Simulation summary

orthorhombic Mn3 Ni2 Y1 (space group Cmmm) by r2SCAN => CIE L* 79, redness (a*) 1, color parameter b* 3, chroma in the CIE L*a*b* colour space 3
W3Mo (space group Fm-3m) by r2SCAN => square root of the per-axis mean-square displacement (MSD) of W at 298 K 0.047 Å, square root of the per-axis mean-square displacement (MSD) of Mo at 298 K 0.048 Å
glassy silicon calcium oxynitride (Si₀.₈₅Ca₀.₁₅O₀.₇₀₅N₀.₇₆₃) by r²SCAN+rVV10 (remark: a learned potential made the glass) => mass density 2.83 g cm⁻³
monoclinic Cu1 Ga1 S1 Te1 (space group Cc) by r²SCAN+SOC (remark: The undoped crystal's own electrons and holes change the coefficient by 10 μV/K or more up to 10¹⁸ per cm³ at 900 K, and the second set's often at heavier doping and lower temperature too. Those values hang on the gap, and on giving electrons and holes the same relaxation time. r2SCAN usually makes a gap too narrow. HSE06 gives these bands a gap of 1.55 eV) => intrinsic Seebeck coefficient at 600 K -485 uV/K, intrinsic Seebeck coefficient at 900 K -340 uV/K
hcp Tl(101̄1) on cubic OsSi(100) by r²SCAN+rVV10 with HSE06 band edges (remark: this method failed a lab check: a barrier's change between two metals on one substrate) => Ec − EF at the interface 0.72 eV, EF − Ev at the interface 0.07 eV
Y2AlN3 (space group P-3m1) by PET-MAD-S 1.6 (machine-learned potential) => G_VRH 86.64 GPa, Young's modulus (Voigt–Reuss–Hill average) 223.5 GPa, stiffness matrix element C11 297.8 GPa, stiffness matrix element C12 136.9 GPa, stiffness matrix element C13 89.76 GPa, stiffness matrix element C33 365.4 GPa
rutile germanium oxide (space group P4₂/mnm), complex of a Ge vacancy defect and As replacing Ge by HSE06 (remark: As_Ge–v_Ge(+1) can rearrange into a lower defect; the host may rearrange around As_Ge–v_Ge(+1); the host may rearrange around As_Ge–v_Ge(0); As_Ge–v_Ge can rearrange into a lower defect) => (+1/0) thermodynamic transition level above the valence band edge 1.10 eV, (+1/0) thermodynamic transition level below the conduction band edge 2.64 eV
orthorhombic Cu4 Si4 Th3 (space group Immm) by Eliashberg theory (on r²SCAN's linear response, with PBEsol's spin-orbit correction) => linear specific heat coefficient γel (r2SCAN, incl. any SOC correction) 23.18 mJ/(mol K²), anisotropic Eliashberg Tc with the r2SCAN functional (incl. SOC correction, if any) 1.1 K, electron-phonon coupling constant λ 0.47, Tc (isotropic Migdal–Eliashberg) 0.8 K, clean-limit London penetration depth (r2SCAN, with any spin-orbit correction) 78 nm, clean-limit coherence length (r2SCAN, with any SOC correction) 387 nm
tetragonal Cl1 Fe1 O4 W1 (space group P4/nmm) by r²SCAN+U+rVV10 => ratio of bulk modulus to shear modulus 2.49, longitudinal sound velocity vL 3.77 km s⁻¹, transverse sound velocity 1.93 km s⁻¹, Debye velocity 2.16 km s⁻¹, Debye temp. 254 K, minimum lattice thermal conductivity κ_min 0.66 W/m·K
trigonal Br6 Cd1 Cs1 Rh1 (space group P312) by r²SCAN+rVV10 shifted to the HSE06 gap => static index of refraction (electronic only) 1.92, optical permittivity ε_opt 3.68, index of refraction at 589 nm 2.00, long-wavelength refractive-index anisotropy 0.038, birefringence (λ = 589 nm) 0.054, Abbe number (νd) 13
tetragonal Ge1 N8 Pb1 Si4 (space group I4̄), +3% shear strain between [100] and [001] by r2SCAN => conduction-band effective mass 0.42 m0
Li2Sr3Si2 (space group Pbcm) by r2SCAN => energy above the convex hull 16 meV/atom, atomisation energy per atom 2.94 eV per atom, ρ 2.94 g cm⁻³
InTiI4 (space group C2/m) by r²SCAN+U+rVV10 => antiferromagnetic transition temperature 8.5 K, magnetic transition temperature (MFA) 41 K, θCW 35 K, magnon bandwidth 45 meV, maximum magnon velocity 3.0 km s⁻¹
RuAsSe (space group P21/c), on the lattice of FeAsSe by PBEsol => hole effective mass mh* harmonically averaged over directions 0.720 m0
rhombohedral Co3 Cu1 Mg2 (space group R3̄m) by r2SCAN => shear modulus μ 59.4 GPa, modulus of elasticity 151 GPa, Poisson coefficient 0.27, ρ 5.94 g cm⁻³, hydrostatic bulk modulus 111 GPa, AU 0.18
Sn4GeSSe9 (space group Cm), sheet, 1 layer by rVV10 => cleavage energy Ecl 0.39 J/m2